Computed values

Task: estimate the PBEsol+DMFT result for La2PdZnP2O2 [P-4m2, No. 115].
Answer: γel 8.544 mJ/(mol K²)

Q: What does r²SCAN+DMFT at 600 K with a fixed double counting give for ReFe16Al34 [I4/m, No. 87] (double counting: fixed, bands: r2scan, kelvin: 600)?
A: The share of the density of states projected onto magnetic ions at the poorer gap edge in dynamical mean-field theory (0 if there is no gap or a wide band sets it) is 0.00 % and the electronic heat capacity coefficient by DMFT is 26 mJ/(mol K²).

Task: estimate the PBEsol+DMFT result for VPt2S6 [P-3m1] (at 2 GPa).
Answer: γel 37.377 mJ/(mol K²)

Task: estimate the r²SCAN result for BaCa2In6O12 [P-6, No. 174].
Answer: molar heat capacity at constant volume at 50 K 69 J/(mol K), molar heat capacity at constant volume at 100 K 189 J/(mol K), molar heat capacity at constant volume at 200 K 353 J/(mol K), molar heat capacity at constant volume at 298 K 428 J/(mol K), molar heat capacity at constant volume at 600 K 496 J/(mol K) and molar heat capacity at constant volume at 1000 K 514 J/(mol K)

Q: What does PBEsol+DMFT give for NiCo6Ge [P-6m2] (+1.5% biaxial strain in the (0001) plane, other dimensions held)?
A: The γel is 102.56 mJ/(mol K²).

Q: What does r²SCAN give for BaPdGe2Si [I4mm]?
A: The E_above_hull is 36 meV per atom, the atomization energy per atom is 4.26 eV/atom, the density of states at the Fermi energy is 0.36 per eV per atom, the bare electronic specific heat coefficient γ is 4.30 mJ/(mol K²) and the ρ is 6.58 g cm⁻³.

Q: What does r²SCAN give for PdGa6Al [C2/m, No. 12]?
A: The E_above_hull is 109 meV per atom, the atomization energy per atom is 3.21 eV/atom, the density of states at the Fermi energy is 0.31 per eV per atom, the bare electronic specific heat coefficient γ is 5.76 mJ/(mol K²) and the ρ is 6.51 g cm⁻³.

Q: What does r²SCAN give for Sc3Ir2In [P4/mmm, No. 123]?
A: The E_above_hull is 0.0 meV per atom, the atomization energy per atom is 5.73 eV/atom, the density of states at the Fermi energy is 0.33 per eV per atom, the bare electronic specific heat coefficient γ is 4.74 mJ/(mol K²), the ρ is 9.39 g cm⁻³ and the formation energy per atom including spin-orbit coupling is -0.929 eV/atom.

Q: What does r²SCAN give for Cu6AuGe2 [Immm, No. 71]?
A: The E_above_hull is 116 meV per atom, the atomization energy per atom is 3.74 eV/atom, the density of states at the Fermi energy is 0.25 per eV per atom, the bare electronic specific heat coefficient γ is 5.22 mJ/(mol K²), the ρ is 9.97 g cm⁻³ and the formation energy per atom including spin-orbit coupling is 0.093 eV/atom.

Q: What does r²SCAN give for Y2CuB4O10 [P21/c, No. 14]?
A: The vibrational entropy at 50 K is 7 J/(mol K), the vibrational entropy at 100 K is 37 J/(mol K), the vibrational entropy at 200 K is 121 J/(mol K), the vibrational entropy at 298 K is 206 J/(mol K), the vibrational entropy at 600 K is 422 J/(mol K) and the vibrational entropy at 1000 K is 615 J/(mol K).

Q: What does r²SCAN give for Mn2Zn [Cmcm]?
A: The E_above_hull is 18 meV per atom, the atomization energy per atom is 2.72 eV/atom, the density of states at the Fermi energy is 0.56 per eV per atom, the bare electronic specific heat coefficient γ is 3.93 mJ/(mol K²) and the ρ is 6.79 g cm⁻³.

Q: What does r²SCAN+rVV10 give for Tl2AgNpCl8 [P2/m, No. 10]?
A: The E_above_hull is 92 meV per atom, the atomization energy per atom is 3.37 eV/atom, the density of states at the Fermi energy is 0.13 per eV per atom, the bare electronic specific heat coefficient γ is 3.7 mJ/(mol K²), the ρ is 4.78 g cm⁻³ and the formation energy per atom including spin-orbit coupling is -1.395 eV/atom.